Simulation summary

With r²SCAN+U and HSE06, we obtain for triclinic Ni1 O3 V1 (space group P1̄) a highest polar longitudinal optical phonon frequency of 835 cm-1.
Calculations on monoclinic Ag2 Ga2 Sn1 (space group C2/m) with DFT-r2SCAN yield a Bader volume averaged over Ag sites of 19.9 Å³, a Bader volume averaged over Ga sites of 17.2 Å³ and a Bader volume averaged over Sn sites of 23.3 Å³.
With DFT-r2SCAN, we obtain for trigonal Ca₂C₃H₃IBr₃ (space group P3̄) a formation energy from the elements of -1.15 eV atom⁻¹.
Calculations on tetragonal F3 Sb1 (space group P4/nmm) with DFT-HSE06 yield a calculated band gap of the monolayer of 5.01 eV.
With DFT-r2SCAN, we obtain for dilute-limit Sb incorporation in tetragonal Ga1 Ge1 Mn1 (space group P4/nmm) (remark: it replaces Ge) an enthalpy of solution at saturation of 0.56 eV and a volume change of 10.5 Å³ per solute atom.
Calculations on monoclinic Li2 Pb1 S3 Se1 Sn1 (space group Cm) with DFT-r2SCAN yield an energy above the convex hull of 34 meV per atom, an E_coh per atom of 3.50 eV atom⁻¹, a volumetric mass density of 4.56 g/cm3 and a DFT+SOC formation energy of -0.892 eV atom⁻¹.
With DFT-r2SCAN, we obtain for Sr2RhPdIn4 (space group Amm2) a stiffness coefficient c44 of 25.6 GPa, a stiffness coefficient c55 of 27.4 GPa and a stiffness coefficient c66 of 50.6 GPa.
With r²SCAN+rVV10, we obtain for tetragonal Ba1 F2 I1 Na1 (space group P4mm) an electric field gradient Vzz at Na of 1.07 ×10²¹ V/m², a Na quadrupolar asymmetry parameter ηQ of 0.00, a Na quadrupolar coupling constant CQ (absolute value) of 2.70 MHz, a highest zero-field quadrupole resonance frequency of the Na nuclei of 1.35 MHz, an electric field gradient Vzz at Ba of 6.94 ×10²¹ V/m² and a Ba quadrupolar asymmetry parameter ηQ of 0.00.